Calculated properties

Q: What does PBEsol give for BaMg2Sb2 [P-3m1, No. 164] (+0.8% equibiaxial strain in (0001))?
A: The min. optical phonon freq. at Γ (imag. as negative) is 69.20 cm⁻¹, the κl,avg (300 K) is 5.950 W/mK, the κph(300 K) perpendicular to the c axis is 6.226 W/mK, the lattice thermal conductivity in the c direction at 300 K is 5.399 W/mK and the directionally averaged lattice thermal conductivity at 300 K without isotope scattering is 6.060 W/mK.